crystal  symmetry  method  remark  result
tetragonal Ba₂₄TiSi₇O₄₀  No. 119  r2SCAN0  -  density 5.81 g/cm3; ΔE vs. competing phases 2 meV atom⁻¹
NaCl-type TmSb  -  DFT (r2SCAN)  -  density 8.46 g/cm3; density of states at the Fermi level 0.109 per eV per atom
tetragonal Hf₃Te₂  No. 139  r2SCAN+D4  -  density 10.43 g/cm3; ΔE vs. competing phases -35 meV atom⁻¹; density of states at the Fermi level 0.37 per eV per atom
triclinic Cu₇O₄(AsO₄)₂  No. 2  DFT (r2SCAN)  -  density 5.74 g/cm3; ΔE vs. competing phases 47 meV atom⁻¹; cohesive energy per atom 4.11 eV per atom
amorphous Zr₀.₅₅Nb₀.₂₅Al₀.₂O₂.₀₂  -  r2SCAN+rVV10  a learned potential made the glass  density 4.97 g/cm3
orthorhombic Ga₂Al₂PN₃  No. 25  DFT (r2SCAN)  -  density 4.304 g/cm3; average distance from each atom to its closest neighbor 1.973 Å; lattice constant a 3.307 Å; lattice parameter b 6.758 Å; unit-cell edge length c 4.598 Å; mean distance d_avg of the 4 nearest atoms from the N site 1.963 Å
trigonal CoSc₂Ta₃O₆F₁₂  No. 147  r2SCAN+rVV10  -  density 5.12 g/cm3; ΔE vs. competing phases 48 meV atom⁻¹; cohesive energy per atom 6.15 eV per atom
orthorhombic Co(H₂PO₂)Cl·H₂O  No. 61  r2SCAN+U+rVV10  -  density 2.64 g/cm3; ΔE vs. competing phases 15 meV atom⁻¹
monoclinic La₈Co₄Au  No. 12  DFT (r2SCAN)  -  density 6.74 g/cm3
Mg4GaPb5  P4/mmm  DFT (r2SCAN)  -  density 7.808 g/cm3; average distance from each atom to its closest neighbor 3.237 Å; lattice constant a 3.491 Å; unit-cell edge length c 20.99 Å; mean distance d_avg of the 12 nearest atoms from the Pb site 3.324 Å
cubic Sr₄MnTi₃O₁₂  No. 229  r2SCAN+U  -  density 5.26 g/cm3; ΔE vs. competing phases 3 meV atom⁻¹
monoclinic CuAuSiTe₃  No. 9  DFT (r2SCAN)  -  density 6.72 g/cm3; ΔE vs. competing phases 67 meV atom⁻¹; cohesive energy per atom 3.19 eV per atom
tetragonal HgIn₂SnAs₄  No. 121  r2SCAN+rVV10  -  density 6.27 g/cm3; ΔE vs. competing phases 12 meV atom⁻¹; cohesive energy per atom 2.91 eV per atom; density of states at the Fermi level 0.00 per eV per atom
amorphous silicon barium oxynitride (Ba/(Si+Ba) = 0.25, N/(N+O) = 0.53)  -  r2SCAN+rVV10  a learned potential made the glass  density 3.612 g/cm3; modulus of elasticity in tension 92.720 GPa; mean coordination of the cations 4.742; mean bond distance 2.129 Å; ΔEf -2.025 eV per atom
amorphous Te₀.₈₄As₀.₀₈Se₀.₀₈  -  r2SCAN+rVV10  a learned potential made the glass  density 5.61 g/cm3
hexagonal HfRu₂Se₆  No. 193  r2SCAN+rVV10  -  density 7.22 g/cm3; ΔE vs. competing phases 195 meV atom⁻¹; cohesive energy per atom 4.72 eV per atom; density of states at the Fermi level 0.43 per eV per atom